SrCdSn2O6 (No. 146) was studied in HSE06, where its magnetic moment per formula unit equals 0.00 μB. Within PBEsol, Sr2Cu2ZnO2S2 (I4/mmm) is found to have a magnetic moment per formula unit of 0.00 μB. PdPtFe6 (No. 187) was studied in HSEsol (remark: another spin order may be lower), where its magnetic moment per formula unit equals 19.58 μB. Within r2SCAN, Mn2Fe2GeN5 (No. 5) is found to have a magnetic moment per formula unit of 0.00 μB. CuSO4·5H2O (P-1) was studied in revPBE+D3, where its magnetic moment per formula unit equals 1.00 μB. Within r2SCAN, CrFeRh2 (No. 47) (remark: other calculations of this phase find no net moment) is found to have a magnetic moment per formula unit of 5.31 μB. CaFe3O4 (No. 131) was studied in PBE, where its magnetic moment per formula unit equals 4.04 μB. Within r2SCAN+D4, (C4H4N2)(C2I2) (No. 2) is found to have a magnetic moment per formula unit of 0.00 μB. TcOsAl2 (P4/nmm) was studied in r2SCAN, where its magnetic moment per formula unit equals 0.00 μB. BN (P63/mmc) was studied in HSE06, where its magnetic moment per formula unit equals 0.00 μB. Ni3In (No. 194) was studied in r2SCAN+rVV10 (remark: other calculations of this phase find no net moment), where its magnetic moment per formula unit equals 0.85 μB. Within r2SCAN, TlIn11Hf2(BO3)14 (No. 148) is found to have a magnetic moment per formula unit of 0.00 μB. MgBe2(PO4)2 (No. 146) was studied in r2SCAN, where its magnetic moment per formula unit equals 0.00 μB. Within LDA, Re2SSeTe2 (No. 156) (remark: doubtful) is found to have a magnetic moment per formula unit of 0.00 μB. Within r2SCAN+rVV10, SrSc2Se4 (No. 10) is found to have a magnetic moment per formula unit of 0.00 μB. Within vdW-DF-cx, delafossite CuBO2 is found to have a magnetic moment per formula unit of 0.00 μB. Within r2SCAN, MgTe9 (No. 5) is found to have a magnetic moment per formula unit of 0.00 μB. Within HSE06, Ti8O13 (R-3) is found to have a magnetic moment per formula unit of 6.00 μB. Within r2SCAN+rVV10, PbCd2I6 (No. 148) is found to have a magnetic moment per formula unit of 0.00 μB. Within r2SCAN, Sc3ZrIr4 (No. 166) is found to have a magnetic moment per formula unit of 0.87 μB. Within HSE06, BaCoS2O8 (No. 12) (remark: other calculations of this phase find no net moment) is found to have a magnetic moment per formula unit of 3.0 μB. molybdenum trifluoride (No. 167) was studied in r2SCAN+U, where its magnetic moment per formula unit equals 0.00 μB. nickel monophosphide (No. 61) was studied in r2SCAN, where its magnetic moment per formula unit equals 0.00 μB. Co4Sn (R-3m) was studied in HSE06, where its magnetic moment per formula unit equals 8.77 μB.